Within r²SCAN, CsNb$_3$O$_6$ [No. 193] is found to have a magnetic moment per formula unit of 0.00 μB.

ZrIr$_2$Fe [No. 123] was studied in vdW-DF-cx (remark: another spin order may be lower), where its total magnetic moment equals 1.82 μB/formula unit.

Within GGA-PBE, Li$_2$(BF$_4$)F [No. 93] is found to have a magnetic moment of 0.00 μB per formula unit.

Fe3Co2Pt [P4/mmm] was studied in revTPSS (remark: another spin order may be lower), where its total spin moment per formula unit equals 12.31 μB.

Within GGA-PBEsol, Co$_2$GeSi [No. 31] (remark: another spin order may be lower) is found to have a total spin moment of 0.50 μB per formula unit.

Hf$_2$PtCu$_3$ [No. 99] was studied in r²SCAN, where its total spin moment per formula unit equals 0.22 μB.

Hf$_3$Al$_2$N [No. 213] was studied in r²SCAN (remark: the magnetic order is undecided), where its magnetic moment per formula unit equals 0.45 μB.

Within r2SCAN+rVV10, Hg$_3$TaW$_2$S$_6$ [No. 189] is found to have a magnetic moment of 0.00 μB/formula unit.